{"compound": "Pa8HfS17", "space_group": "C2/m, No. 12", "method": "r2SCAN meta-GGA", "total magnetic moment per formula unit [μB]": 10.00}
{"compound": "Ba2Ru7O18", "space_group": "P-1, No. 2", "method": "r2SCAN meta-GGA", "magnetic moment [μB/formula unit]": 0.00}
{"compound": "half-Heusler LiMgSb", "method": "HSE06 hybrid DFT", "net magnetic moment [μB per formula unit]": 0.00}
{"compound": "L10 CoPt", "method": "DFT (PBE)", "total spin moment [μB/formula unit]": 2.21}
{"compound": "Lu3Au3Bi4", "space_group": "I-43d, No. 220", "method": "r2SCAN+rVV10", "total magnetic moment [μB per formula unit]": 0.00}
{"compound": "Ti2AsTe2", "space_group": "R-3m, No. 166", "method": "r2SCAN meta-GGA", "total magnetic moment [μB/formula unit]": 0.00}
{"compound": "CsFeO2", "space_group": "C2/c, No. 15", "method": "r2SCAN+U", "net moment per formula unit [μB]": 0.00}
{"compound": "CuGaO", "space_group": "P2_1/m, No. 11", "method": "r2SCAN meta-GGA", "magnetic moment [μB/formula unit]": 0.00}
{"compound": "CoCO3", "space_group": "R-3c", "method": "revTPSS", "remark": "in its own antiferromagnetic order", "magnetic moment [μB per formula unit]": 0.00}
{"compound": "MnCoPd2", "space_group": "Pmmm, No. 47", "method": "r2SCAN meta-GGA", "remark": "another spin order may be lower", "magnetic moment per formula unit [μB]": 6.77}
{"compound": "AuCu3-type ThIn3", "method": "r2SCAN meta-GGA", "total magnetic moment [μB per formula unit]": 0.00}
{"compound": "AgGaCl5", "space_group": "C2, No. 5", "method": "r2SCAN+rVV10", "net magnetic moment [μB/formula unit]": 0.00}